Y3Sc2Ag3 (Immm, #71) by r2SCAN -> average atomic basin volume of yttrium from Bader analysis 18.4 Å3, average atomic basin volume of scandium from Bader analysis 18.3 Å3, average atomic basin volume of silver from Bader analysis 32.1 Å3
TaV2Ru (F-43m, #216) by r2SCAN -> average atomic basin volume of tantalum from Bader analysis 15.3 Å3, average atomic basin volume of vanadium from Bader analysis 11.4 Å3, average atomic basin volume of ruthenium from Bader analysis 20.2 Å3